Task: estimate the r²SCAN result for BaCa2Pt2 (space group Cmc21, no. 36).
Answer: nearest neighbours (Pt–Pt) 2.81 Å, nearest neighbours (Ca–Pt) 2.87 Å and nearest neighbours (Ba–Pt) 3.49 Å

Q: What does r²SCAN give for Ti4Ru5Al (space group P4/mmm, no. 123)?
A: The nearest neighbours (Ti–Ru) is 2.60 Å and the nearest neighbours (Ru–Al) is 2.63 Å.

Q: What does r2SCAN+rVV10 give for K2MgPuSe4 (space group P2/m, no. 10)?
A: The nearest neighbours (Mg–Se) is 2.79 Å, the nearest neighbours (Pu–Se) is 2.79 Å and the nearest neighbours (K–Se) is 3.25 Å.

Q: What does r²SCAN give for Sc7Al (space group Fm-3m)?
A: The nearest neighbours (Sc–Al) is 3.21 Å and the nearest neighbours (Sc–Sc) is 3.21 Å.